wurtzite ZnO, chlorine-lithium pair (ClO–LiZn) by HSE06 => net spin moment (charge 0) 0 μB
bixbyite In2O3 (Ia-3), Hf on In's site next to interstitial H by HSE06 => net spin moment (charge +2) 0 μB
cubic GaAs, nitrogen-vacancy pair (NAs–VGa) by HSE06 => net spin moment (charge -2) 1 μB, net spin moment (charge -3) 0 μB
ZrHfO<sub>4</sub> (Pc, No. 7), silicon-silicon pair (SiHf–SiHf), ordered alloy by HSE06 => net spin moment (charge +1) 1 μB, net spin moment (charge 0) 0 μB